DFT results

When KBiO₂ [Fdd2, no. 43] is calculated with optB86b-vdW, the unit cell volume is 592.0 Å³ and the number of atoms in the cell is 32.
We ran r2SCAN meta-GGA on InGaAsP₃ [P3m1, no. 156] and found that its unit cell volume (6 atoms) is 136.5 Å³.
When Ca₂InBi₅ [I4/mmm, no. 139] is calculated with r2SCAN+rVV10, the unit cell volume is 472.6 Å³ and the number of formula units Z is 2.
When HfTiMoNi [P4mm, no. 99] is calculated with r2SCAN meta-GGA, the unit cell volume is 63.24 Å³ and the number of formula units Z is 1.